Computed values

Within r2SCAN, TbZnB5O10 in P21/c, #14 is found to have an effective mass of electrons of 0.71 m_0.

Within r2SCAN+rVV10, C6H9NO7S in P-1 is found to have an effective mass of electrons of 21.00 m_0.

Within BLYP, RbNaZnO2 in I4mm, #107 is found to have an effective mass of electrons of 0.51 m_0.

KNaCuBr4 in P-1, #2 was studied in r2SCAN+rVV10, where its effective mass of electrons equals 2.00 m_0.